First-principles data

Compound	Space group	Functional	Remark	Mean sound speed [km/s]	Characteristic Debye temperature Θ [K]	κL,min [W/(m·K)]
La2YPd4Ge3	P-4m2	r2SCAN	metallic, and in good metals electrons carry most of the heat	1.82	197	0.53